Calculated properties

compound  symmetry  functional  result
trigonal gadolinium scandium indium nitride GdSc3In2N6  P3m1, No. 156  r2SCAN  conventional cell volume (Z = 1) 150.0 Å³
cubic nickel gold sulfide Ni3AuS  Pm-3m, No. 221  PBEsol  cell volume V 67.64 Å³; number of formula units Z 1
orthorhombic potassium metagallate  Pbca, No. 61  r2SCAN  conventional cell volume 961.9 Å³; number of atoms in the cell 64
hexagonal Hf3Sb2S3  P-62m, No. 189  PBEsol  cell volume V 177.3 Å³; number of atoms in the cell 8
tetragonal Ag-Pd-Al-Ga compound AgPd5AlGa  I4mm, No. 107  MS0  cell volume V 232.9 Å³; number of formula units Z 2
Sc3Sb2Te  P-3m1  r2SCAN  unit cell volume (Z = 1) 153.2 Å³; volume per atom 25.53 Å³
rhombohedral CsIH6  R-3m, No. 166  PET-MAD-S 1.6 (machine-learned potential)  cell volume V (hexagonal axes) 462.7 Å³; number of formula units Z 3
hexagonal SnPt  -  HISS  unit-cell volume (4 atoms) 79.70 Å³
orthorhombic AlGaNAs  P222_1, No. 17  PBEsol  conventional cell volume (8 atoms) 127.9 Å³
tetragonal Sr6CN2Te  P4/mmm, No. 123  SevenNet-0 (machine-learned potential)  unit-cell volume 265.2 Å³; number of formula units Z 1; volume per atom 26.52 Å³
cubic Mg-Ti-Au-Ag compound MgTiAuAg  F-43m, No. 216  PBEsol  unit cell volume (Z = 4) 269.2 Å³; volume per atom 16.82 Å³
tetragonal Ti7C3N4  I4mm, No. 107  PET-OMat-S (machine-learned potential)  unit-cell volume 276.0 Å³; number of atoms in the cell 28
tetragonal tungsten dioxide  I4_1/amd, No. 141  r2SCAN  unit-cell volume (Z = 4) 130.0 Å³
orthorhombic GeCSi4  C222_1, No. 20  r2SCAN  unit-cell volume 394.0 Å³; number of formula units Z 4
orthorhombic rubidium potassium silver bromide RbK2AgBr4  Cmcm, No. 63  r2SCAN+rVV10  unit cell volume 1099 Å³; number of atoms in the cell 32
hexagonal rubidium chloride  P6_3/mmc, No. 194  r2SCAN  volume of the unit cell (4 atoms) 144.1 Å³
rhombohedral La3AsO6  R-3, No. 148  r2SCAN  cell volume (hexagonal axes, 60 atoms) 1005 Å³
tetragonal NbWGeSi3  P4mm, No. 99  PBEsol  conventional cell volume 85.42 Å³; number of formula units Z 1; volume per atom 14.24 Å³
BaIrAs  P213  r2SCAN+rVV10  conventional cell volume 296.3 Å³; number of formula units Z 4
hexagonal strontium antimonide Sr5Sb3  P6_3/mcm, No. 193  r2SCAN  volume of the conventional unit cell (16 atoms) 590.2 Å³
cubic lanthanum manganese oxide La2Mn2O7  Fd-3m, No. 227  r2SCAN+U  cell volume 1088 Å³; number of formula units Z 8
triclinic cesium cobalt oxide Cs7Co3O10  P1, No. 1  r2SCAN+U  cell volume V (Z = 1) 480.4 Å³; volume per atom 24.02 Å³
trigonal calcium copper selenide CaCu2Se2  P-3m1, No. 164  r2SCAN  unit cell volume 97.55 Å³; number of formula units Z 1
trigonal HfTi2CN2  P3m1, No. 156  TPSS  unit cell volume (6 atoms) 63.13 Å³